Simulation summary

formula; space group; method; result
AgNaIn2Te4; I-4; GGA-PBEsol; "unit cell volume 564.1 Å³; number of formula units Z 2"
La2Al2Se3S; Pm; PET-OMat-S (machine-learned potential); "unit cell volume 190.8 Å³; number of atoms in the cell 8"
SrGeS3; Pm-3m; GGA-PBEsol; "unit cell volume 107.0 Å³; number of atoms in the cell 5"
KRb2InF4; Pm; PET-MAD-S 1.6 (machine-learned potential); "unit cell volume 170.8 Å³; number of formula units Z 1; volume per atom 21.35 Å³"
GdPr2Ga12; Immm; PBE+U; "unit cell volume 618.3 Å³; number of formula units Z 2"
NbVMo4; P21/m; r²SCAN; "unit cell volume 186.7 Å³; number of formula units Z 2"
Gd3Ag3Si2Ge; P-62m; GGA-PBEsol; "unit cell volume (9 atoms) 179.4 Å³; volume per atom 19.93 Å³"
Nb5MoB12; Pmmm; r²SCAN; "unit cell volume (Z = 1) 164.9 Å³; volume per atom 9.160 Å³"
Sr2ZrSnO6; I4/m; r²SCAN; "unit cell volume 272.9 Å³; number of atoms in the cell 20; volume per atom 13.65 Å³"
La2Ni2GeAs; Amm2; GGA-PBEsol; unit cell volume (Z = 2) 242.8 Å³
Na3AsSe4; P-421c; GGA-PBEsol; unit cell volume (Z = 2) 387.5 Å³
GeTeSe; Pbcn; r²SCAN+rVV10; "unit cell volume 737.3 Å³; number of formula units Z 8; volume per atom 30.72 Å³"